We ran HSE06 on cubic double perovskite strontium chromium rhenium oxide and found that its theoretical band gap in one spin channel is 3.82 eV.
When Mg<sub>3</sub>Rh<sub>3</sub>Ga (space group Cmmm) is calculated with r2SCAN, the perceptual lightness L* is 77, the redness (a*) is 0.00, the b* is 3 and the chroma in the CIE L*a*b* colour space is 3.